revPBE predicts that double perovskite barium yttrium niobate has a volume of the unit cell (Z = 4) of 636.2 Å³ and a volume per atom of 15.90 Å³. MS0 gives In4Co (Im-3m, No. 229) a volume of the unit cell (10 atoms) of 226.6 Å³ and a volume per atom of 22.66 Å³. DFT-PBE predicts that Ge3Sn3N8 (Pm) has a volume of the unit cell (14 atoms) of 210.7 Å³ and a volume per atom of 15.05 Å³. PBEsol+D3 predicts that Sn5Mg (P-6m2, No. 187) has a volume of the unit cell of 149.0 Å³ and a number of atoms in the cell of 6. rigid-ion Morse (force field) gives Ti2CaBaO6 (Fm-3m, No. 225) a volume of the unit cell (40 atoms) of 486.3 Å³. DFT (LDA) predicts that Ga3AlInSb5 (Pm, No. 6) has a volume of the unit cell (20 atoms) of 581.1 Å³ and a volume per atom of 29.06 Å³. DFT-r2SCAN gives InLi (Pm-3m, No. 221) a volume of the unit cell of 38.10 Å³ and a number of formula units Z of 1. DFT (LDA) predicts that Be2Y2SiO7 (P-42_1m, No. 113) has a volume of the unit cell of 242.9 Å³ and a number of formula units Z of 2. r²SCAN+SOC gives Pt3Cu2La (Cmmm, No. 65) a volume of the unit cell (12 atoms) of 207.9 Å³ and a volume per atom of 17.33 Å³. DFT-r2SCAN gives PtIr3 (R-3m, No. 166) a volume of the unit cell (hexagonal axes) of 173.8 Å³ and a number of atoms in the cell of 12. DFT-r2SCAN gives delafossite CuRhO2 (R-3m) a volume of the unit cell (hexagonal axes, Z = 3) of 140.4 Å³. DFT-PBEsol predicts that SnBaO2S (P4/mmm, No. 123) has a volume of the unit cell (Z = 1) of 89.23 Å³.